[r²SCAN] Zr2Be17 (#166): energy above hull (E_hull) = 0.0 meV per atom, atomisation energy per atom = 4.25 eV atom⁻¹, electronic density of states at the Fermi level N(E_F) = 0.16 per eV per atom, γ_bare = 7.4 mJ/(mol K²), mass density = 3.12 g/cm³ [lab value: density 3.081 g/cm³ (X-ray density)]
[r²SCAN] BaMg(SO4)2 (#148): phonon contribution to the entropy (T = 50 K) = 18 J/(mol K), phonon contribution to the entropy (T = 100 K) = 62 J/(mol K), phonon contribution to the entropy (T = 200 K) = 149 J/(mol K), phonon contribution to the entropy (T = 298 K) = 218 J/(mol K), phonon contribution to the entropy (T = 600 K) = 378 J/(mol K), phonon contribution to the entropy (T = 1000 K) = 516 J/(mol K)
[GGA-PBEsol] baddeleyite-type NbNO (P21/c): lowest q = 0 optical phonon frequency ν_opt (minus sign if imaginary) = 155.9 cm^-1, mean linear expansion coefficient α at 300 K = 4.713 ppm/K, mode-averaged Grüneisen parameter at T = 300 K = 1.345, molar heat capacity at constant pressure and 300 K = 53.43 J/(mol K), S(298.15 K) = 43.95 J/(mol K)
[PBEsol+DMFT] CrB-type NiB: electronic specific heat coefficient C_el/T = 1.438 mJ/(mol K²)
[r²SCAN] half-Heusler HfNiSn (#216): phonon contribution to the entropy (T = 50 K) = 8.4 J/(mol K), phonon contribution to the entropy (T = 100 K) = 31.8 J/(mol K), phonon contribution to the entropy (T = 200 K) = 72.0 J/(mol K), phonon contribution to the entropy (T = 298 K) = 99.6 J/(mol K), phonon contribution to the entropy (T = 600 K) = 150.3 J/(mol K), phonon contribution to the entropy (T = 1000 K) = 188.1 J/(mol K)
[a learned potential, quasi-harmonic to first order, at constant pressure, without any electrons' part, on a structure that the potential relaxed and DFT didn't] CaNiN (#131): constant-pressure heat capacity at 300 K from a machine-learning potential = 61.2 J/(mol K)
[r²SCAN] Mg2Hf3Zr2 (#65): energy above hull (E_hull) = 75 meV per atom, atomisation energy per atom = 4.78 eV atom⁻¹, electronic density of states at the Fermi level N(E_F) = 0.84 per eV per atom, γ_bare = 13.79 mJ/(mol K²), mass density = 7.80 g/cm³, E_form (SOC) = 0.055 eV atom⁻¹
[r²SCAN] Ca3Zn2In4 (C2/m): energy above hull (E_hull) = 16 meV per atom, atomisation energy per atom = 2.58 eV atom⁻¹, electronic density of states at the Fermi level N(E_F) = 0.30 per eV per atom, γ_bare = 6.39 mJ/(mol K²), mass density = 5.24 g/cm³
[r²SCAN] BaCa2Si2 (#11): energy above hull (E_hull) = 99 meV per atom, atomisation energy per atom = 3.57 eV atom⁻¹, electronic density of states at the Fermi level N(E_F) = 0.27 per eV per atom, γ_bare = 3.15 mJ/(mol K²), mass density = 3.01 g/cm³
[r2SCAN+rVV10] Ag3Bi8S13 (#12): energy above hull (E_hull) = 38 meV per atom, atomisation energy per atom = 3.27 eV atom⁻¹, electronic density of states at the Fermi level N(E_F) = 0.14 per eV per atom, γ_bare = 7.9 mJ/(mol K²), mass density = 6.95 g/cm³, E_form (SOC) = -0.274 eV atom⁻¹
[r²SCAN] LaMg3Ir (P21/m): energy above hull (E_hull) = 38 meV per atom, atomisation energy per atom = 3.61 eV atom⁻¹, electronic density of states at the Fermi level N(E_F) = 0.50 per eV per atom, γ_bare = 5.85 mJ/(mol K²), mass density = 5.75 g/cm³, E_form (SOC) = -0.360 eV atom⁻¹
[r2SCAN+U] Ca4VF10 (#12): phonon contribution to the entropy (T = 50 K) = 12 J/(mol K), phonon contribution to the entropy (T = 100 K) = 70 J/(mol K), phonon contribution to the entropy (T = 200 K) = 220 J/(mol K), phonon contribution to the entropy (T = 298 K) = 342 J/(mol K), phonon contribution to the entropy (T = 600 K) = 584 J/(mol K), phonon contribution to the entropy (T = 1000 K) = 771 J/(mol K)
[r²SCAN] FeCo5Ga4 (#123): energy above hull (E_hull) = 14 meV per atom, atomisation energy per atom = 4.17 eV atom⁻¹, electronic density of states at the Fermi level N(E_F) = 0.26 per eV per atom, γ_bare = 6.0 mJ/(mol K²), mass density = 8.98 g/cm³
[r²SCAN] La3Ni2Si3 (#63): energy above hull (E_hull) = 33 meV per atom, atomisation energy per atom = 5.13 eV atom⁻¹, electronic density of states at the Fermi level N(E_F) = 0.53 per eV per atom, γ_bare = 10.08 mJ/(mol K²), mass density = 5.86 g/cm³
[r²SCAN] Sr2Au4Ge3As (#115): energy above hull (E_hull) = 75 meV per atom, atomisation energy per atom = 3.70 eV atom⁻¹, electronic density of states at the Fermi level N(E_F) = 0.39 per eV per atom, γ_bare = 9.1 mJ/(mol K²), mass density = 9.60 g/cm³, E_form (SOC) = -0.538 eV atom⁻¹
[r2SCAN+U] AgMo3O6(PO4)2 (#11): isochoric molar heat capacity at 50 K = 70 J/(mol K), isochoric molar heat capacity at 100 K = 156 J/(mol K), isochoric molar heat capacity at 200 K = 274 J/(mol K), isochoric molar heat capacity at 298 K = 344 J/(mol K), isochoric molar heat capacity at 600 K = 438 J/(mol K), isochoric molar heat capacity at 1000 K = 474 J/(mol K)